HSE06 hybrid DFT predicts that PtSnHf2Se8 (space group P3m1) has a calculated E_g (direct) of 1.682 eV. r2SCAN meta-GGA gives AlCo4Sc3 (space group Pmmm) a density of states at the Fermi level of 0.30 per eV per atom. r2SCAN meta-GGA predicts that ZnPt3Ca2 (space group R-3m) has a resistivity × MFP, worst axis of 22.9 ×10⁻¹⁶ Ω m². HISS gives BiNiAu5 (space group P4/mmm) (remark: doubtful) a modulus of rigidity (Hill average) of 31.38 GPa, a Hill-averaged Young's modulus of 86.17 GPa and a Poisson's ratio (Hill) of 0.373. HSE06 + spin-orbit coupling predicts that holes in CaY2F8 (space group Fmm2) (remark: The holes are so heavy that they may hop rather than move in bands, which the calculation assumes) has a S (300 K, doping 1e+18 cm⁻³) of 805 μV K⁻¹, a S (300 K, doping 1e+19 cm⁻³) of 607 μV K⁻¹, a S (300 K, doping 1e+20 cm⁻³) of 408 μV K⁻¹ and a S (300 K, doping 1e+21 cm⁻³) of 208 μV K⁻¹. PBEsol+DMFT gives K substituting for La in T′-La2CuO4 (space group I4/mmm) (1 in 10) a largest long-lived d-shell local moment in the paramagnetic state of 0.018 Bohr magnetons and a largest instantaneous d-shell magnetic moment of 0.405 Bohr magnetons. MS2 predicts that Sr2CaWO6 (space group P21/c) has a formation energy of -2.86 eV per atom. r2SCAN+U gives IrSnFeO6 (space group P-31c) a main component V_zz of the EFG tensor at Fe of 0.46 ×10²¹ V/m², an iron electric field gradient (EFG) asymmetry parameter of 0.00, a main component V_zz of the EFG tensor at Sn of 6.08 ×10²¹ V/m², a tin electric field gradient (EFG) asymmetry parameter of 0.00, a main component V_zz of the EFG tensor at O of -8.65 ×10²¹ V/m² and an oxygen electric field gradient (EFG) asymmetry parameter of 0.49.